Computed values

With r²SCAN, we obtain for La2TiAu3Ge4 (P-4m2) a conventional cell volume of 210.0 Å³ and a number of formula units Z of 1.
With Stillinger-Weber (force field), we obtain for Zn4SSe3 (Pmc21) a cell volume of 353.6 Å³ and a number of formula units Z of 2.